First-principles data

r²SCAN gives Na₂S₂O₇ (sodium pyrosulfate) (space group P1̄, triclinic) (temp. 300 K) a phononic part of the thermal conductivity of 1.0 W m-1 K-1, a kL (no isotope scattering) of 1.0 W m-1 K-1, a lattice thermal conductivity of a polycrystal with 100 nm grains of 0.97 W m-1 K-1, a lattice thermal diffusivity (D_lat) of 0.46 mm²/s and a CV per unit volume of 2.20 MJ/(m³ K).
r²SCAN predicts that Ba3YPtRuO9 (space group C2/m) (at 600 K) has a κL along a of 1.2 W m-1 K-1, a κ_lat (b axis) of 1.2 W m-1 K-1 and a κ_lat (c axis) of 1.1 W m-1 K-1.
r²SCAN gives ScGdS₃ (space group Pnma, orthorhombic) (temp. 600 K) a κL along a of 1.3 W m-1 K-1, a κ_lat (b axis) of 1.2 W m-1 K-1 and a κ_lat (c axis) of 1.1 W m-1 K-1.
r²SCAN predicts that InZnF₆ (space group R3̄, rhombohedral) (temp. 300 K) has a κL along a of 3.6 W m-1 K-1, a κ_lat (b axis) of 3.6 W m-1 K-1 and a κ_lat (c axis) of 5.4 W m-1 K-1.
r²SCAN gives AlReGe (space group I4mm, tetragonal) (temp. 600 K) a κL along a of 10 W m-1 K-1, a κ_lat (b axis) of 10 W m-1 K-1 and a κ_lat (c axis) of 8.5 W m-1 K-1.
r²SCAN+U gives Sr3LaMn2W2O12 (space group P1) (at 600 K) a κL along a of 1.7 W m-1 K-1, a κ_lat (b axis) of 1.5 W m-1 K-1 and a κ_lat (c axis) of 1.8 W m-1 K-1.
r²SCAN predicts that ZrSe₂ (zirconium diselenide) (space group P2₁/m, monoclinic) (temp. 600 K) has a κL along a of 1.8 W m-1 K-1, a κ_lat (b axis) of 2.9 W m-1 K-1 and a κ_lat (c axis) of 3.3 W m-1 K-1.
r²SCAN gives ZnCdMg₁₄O₁₆ (space group Pmmm, orthorhombic) (temp. 300 K) a phononic part of the thermal conductivity of 16 W m-1 K-1, a kL (no isotope scattering) of 17 W m-1 K-1, a lattice thermal conductivity of a polycrystal with 100 nm grains of 7.6 W m-1 K-1, a lattice thermal diffusivity (D_lat) of 5.0 mm²/s, a CV per unit volume of 3.28 MJ/(m³ K) and a specific-heat-weighted anharmonic phonon linewidth in percent of frequency of 1.3.
r²SCAN gives Ga₂Mg₂BaN₄ (space group Cm, monoclinic) (temp. 600 K) a phononic part of the thermal conductivity of 4.0 W m-1 K-1, a kL (no isotope scattering) of 4.0 W m-1 K-1, a lattice thermal conductivity of a polycrystal with 100 nm grains of 2.8 W m-1 K-1, a lattice thermal diffusivity (D_lat) of 1.4 mm²/s, a CV per unit volume of 2.88 MJ/(m³ K) and a specific-heat-weighted anharmonic phonon linewidth in percent of frequency of 3.0.
r²SCAN predicts that CaMg3O4 (space group Cmmm) (at 300 K) has a κL along a of 14 W m-1 K-1, a κ_lat (b axis) of 13 W m-1 K-1 and a κ_lat (c axis) of 15 W m-1 K-1.
r²SCAN+rVV10 predicts that MnBi₆Te₁₀ (space group R3̄m, rhombohedral) (temp. 300 K) has a phononic part of the thermal conductivity of 1.3 W m-1 K-1, a kL (no isotope scattering) of 1.3 W m-1 K-1, a lattice thermal conductivity of a polycrystal with 100 nm grains of 1.0 W m-1 K-1, a lattice thermal diffusivity (D_lat) of 1.1 mm²/s, a CV per unit volume of 1.21 MJ/(m³ K) and a specific-heat-weighted anharmonic phonon linewidth in percent of frequency of 2.6.
r²SCAN+rVV10 predicts that NbS3-HP (space group P21/m) (at 600 K) (remark: metallic, and in good metals electrons carry most of the heat; the lattice part leaves out scattering by electrons, so may be too high) has a phononic part of the thermal conductivity of 3.8 W m-1 K-1, a kL (no isotope scattering) of 3.8 W m-1 K-1, a lattice thermal conductivity of a polycrystal with 100 nm grains of 2.8 W m-1 K-1, a lattice thermal diffusivity (D_lat) of 1.8 mm²/s, a CV per unit volume of 2.12 MJ/(m³ K) and a specific-heat-weighted anharmonic phonon linewidth in percent of frequency of 2.0.
r²SCAN+U predicts that Zn2V3O8 (space group P1) (at 300 K) has a κL along a of 8.5 W m-1 K-1, a κ_lat (b axis) of 7.6 W m-1 K-1 and a κ_lat (c axis) of 9.0 W m-1 K-1.
r²SCAN+rVV10 gives Ga₅CuTe₈ (space group P4̄2m, tetragonal) (temp. 300 K) a phononic part of the thermal conductivity of 4.7 W m-1 K-1, a kL (no isotope scattering) of 4.8 W m-1 K-1, a lattice thermal conductivity of a polycrystal with 100 nm grains of 2.7 W m-1 K-1, a lattice thermal diffusivity (D_lat) of 3.5 mm²/s, a CV per unit volume of 1.34 MJ/(m³ K) and a specific-heat-weighted anharmonic phonon linewidth in percent of frequency of 1.2.
r²SCAN+rVV10 predicts that MgBa₂S₃ (space group Pnma, orthorhombic) (temp. 600 K) has a phononic part of the thermal conductivity of 1.3 W m-1 K-1, a kL (no isotope scattering) of 1.3 W m-1 K-1, a lattice thermal conductivity of a polycrystal with 100 nm grains of 1.0 W m-1 K-1, a lattice thermal diffusivity (D_lat) of 0.84 mm²/s, a CV per unit volume of 1.49 MJ/(m³ K) and a specific-heat-weighted anharmonic phonon linewidth in percent of frequency of 4.0.
r²SCAN gives Zn₂MgS₃ (space group Imm2, orthorhombic) (temp. 600 K) a κL along a of 8.3 W m-1 K-1, a κ_lat (b axis) of 7.2 W m-1 K-1 and a κ_lat (c axis) of 7.3 W m-1 K-1.
r²SCAN predicts that IrSc₃O₆ (space group R3̄, rhombohedral) (temp. 600 K) has a phononic part of the thermal conductivity of 5.6 W m-1 K-1, a kL (no isotope scattering) of 5.6 W m-1 K-1, a lattice thermal conductivity of a polycrystal with 100 nm grains of 4.2 W m-1 K-1, a lattice thermal diffusivity (D_lat) of 1.7 mm²/s, a CV per unit volume of 3.27 MJ/(m³ K) and a specific-heat-weighted anharmonic phonon linewidth in percent of frequency of 2.7.
r²SCAN+U predicts that In2AlMoO6 (space group R3) (at 300 K) has a phononic part of the thermal conductivity of 12 W m-1 K-1, a kL (no isotope scattering) of 12 W m-1 K-1, a lattice thermal conductivity of a polycrystal with 100 nm grains of 5.9 W m-1 K-1, a lattice thermal diffusivity (D_lat) of 4.3 mm²/s, a CV per unit volume of 2.76 MJ/(m³ K) and a specific-heat-weighted anharmonic phonon linewidth in percent of frequency of 1.5.
r²SCAN+U predicts that CoInGaO4 (space group Imma) (at 600 K) has a κL along a of 9.8 W m-1 K-1, a κ_lat (b axis) of 10 W m-1 K-1 and a κ_lat (c axis) of 9.6 W m-1 K-1.
r²SCAN gives beta-beryllium oxide (temp. 300 K) a phononic part of the thermal conductivity of 210 W m-1 K-1, a kL (no isotope scattering) of 210 W m-1 K-1, a lattice thermal conductivity of a polycrystal with 100 nm grains of 90 W m-1 K-1, a lattice thermal diffusivity (D_lat) of 69 mm²/s, a CV per unit volume of 3.00 MJ/(m³ K) and a specific-heat-weighted anharmonic phonon linewidth in percent of frequency of 0.28. In the lab, BeO (P63mc) shows a thermal conductivity of 2.5 W/(cm K), or 250 W/(m K) (approximate).
r²SCAN predicts that HoPS₄ (holmium thiophosphate) (space group I4₁/acd, tetragonal) (temp. 300 K) has a κL along a of 1.4 W m-1 K-1, a κ_lat (b axis) of 1.4 W m-1 K-1 and a κ_lat (c axis) of 1.4 W m-1 K-1.
r²SCAN+rVV10 predicts that Pd₃As₂S₈ (space group P3̄m1, trigonal) (temp. 600 K) has a κL along a of 1.1 W m-1 K-1, a κ_lat (b axis) of 1.1 W m-1 K-1 and a κ_lat (c axis) of 1.1 W m-1 K-1.
r²SCAN predicts that SnIn₂O₅ (space group Cmcm, orthorhombic) (temp. 300 K) has a κL along a of 8.1 W m-1 K-1, a κ_lat (b axis) of 6.5 W m-1 K-1 and a κ_lat (c axis) of 11 W m-1 K-1.
r²SCAN+rVV10 predicts that In₂SeS₂ (space group I4₁md, tetragonal) (temp. 300 K) has a κL along a of 1.6 W m-1 K-1, a κ_lat (b axis) of 1.6 W m-1 K-1 and a κ_lat (c axis) of 1.4 W m-1 K-1.